Sr3AlN in Pm-3m by r²SCAN → unit cell volume 145.6 Å³, number of atoms in the cell 5
SiGe in P63/mmc by WC → unit-cell volume 71.06 Å³, number of formula units Z 2
Pb4MgSe5 in R-3m by r²SCAN → cell volume V (hexagonal axes, 30 atoms) 830.2 Å³
RbO3Cl in P21/m by GGA-PBEsol → volume of the conventional unit cell 192.8 Å³, number of formula units Z 2
In4Ga3P6As in R3m by GFN1-xTB (tight binding) → conventional cell volume (hexagonal axes) 1030 Å³, number of atoms in the cell 42, volume per atom 24.52 Å³
arsenic(III) selenide in P-3m1 by MACE-MPA-0+D3(BJ) (machine-learned potential) → cell volume (Z = 1) 115.3 Å³, volume per atom 23.06 Å³
Pb4Sb2S5Te2 in R-3m by rev-vdW-DF2 → conventional cell volume (hexagonal axes, Z = 3) 1083 Å³
Ta3WCo2 in Fmm2 by MACE-MPA-0 (machine-learned potential) → unit-cell volume (Z = 4) 363.9 Å³, volume per atom 15.16 Å³
Ta6W5Al in Immm by HSE → volume of the conventional unit cell (Z = 2) 402.7 Å³
In2Ga4O9 in C2/m by r²SCAN → conventional cell volume 704.4 Å³, number of formula units Z 4
ScGaO3 in R3c by GGA-PBE → unit cell volume (hexagonal axes) 331.2 Å³, number of formula units Z 6, volume per atom 11.04 Å³
CsKH6HfO6 in R3 by r²SCAN → unit cell volume (hexagonal axes) 526.1 Å³, number of formula units Z 3
InGaSe2 in I222 by RPBE → volume of the unit cell 457.8 Å³, number of formula units Z 4, volume per atom 28.61 Å³
CsAcCl4 in Fd-3m by PET-MAD-S 1.6 (machine-learned potential) → cell volume (Z = 16) 3313 Å³
La2Pd5Si2 in P4/mmm by r²SCAN → volume of the unit cell (Z = 1) 166.6 Å³
CoCu3Sn4 in P4/mmm by r²SCAN → volume of the conventional unit cell (Z = 1) 140.4 Å³
Rb2PdS2 in Immm by SCAN+rVV10 → unit cell volume 257.8 Å³, number of atoms in the cell 10
GaAlO3 in R-3 by r²SCAN → conventional cell volume (hexagonal axes) 272.7 Å³, number of atoms in the cell 30, volume per atom 9.089 Å³
Ti2FeIr2PdAl2 in P-4m2 by r²SCAN → cell volume (8 atoms) 111.9 Å³
TaCuRhZn in I-4m2 by r2SCAN+rVV10 → unit cell volume 112.4 Å³, number of atoms in the cell 8
GeC2N4 in Pn-3m by r²SCAN → conventional cell volume 322.4 Å³, number of atoms in the cell 14
InGaPAs in P3m1 by GFN1-xTB (tight binding) → unit-cell volume 196.5 Å³, number of formula units Z 2
4H-Ge in P63/mmc by SCAN → unit cell volume 183.4 Å³, number of atoms in the cell 8
LiBiSCl2 in Cmcm by LDA → unit cell volume 411.0 Å³, number of formula units Z 4
Pt6PbSn in Fm-3m by r²SCAN → unit cell volume (32 atoms) 535.0 Å³
YHfNb2Ge2 in P4mm by optB86b-vdW → unit cell volume 116.3 Å³, number of formula units Z 1
magnesium tin nitride in Pna21 by r2SCAN+rVV10 → unit cell volume 221.0 Å³, number of atoms in the cell 16
Cs2TcIBr5 in I4mm by r2SCAN+rVV10 → conventional cell volume 627.3 Å³, number of formula units Z 2
Zr5Se8 in R-3m by r²SCAN → cell volume (hexagonal axes) 934.7 Å³, number of formula units Z 3
sillimanite (Al2SiO5) by GGA-PBEsol → cell volume (Z = 4) 334.9 Å³
Cu5Ge in R32 by optB88-vdW → conventional cell volume (hexagonal axes) 226.4 Å³, number of atoms in the cell 18, volume per atom 12.58 Å³
sphalerite zinc(II) selenide by GGA-PBEsol → unit cell volume (8 atoms) 179.2 Å³